Simulation summary

Calculations on GaY2Lu3N6 (No. 187) with MACE-MPA-0 (machine-learned potential) (remark: without LO-TO splitting) yield a highest-frequency Γ mode without LO–TO splitting of 659 cm^-1.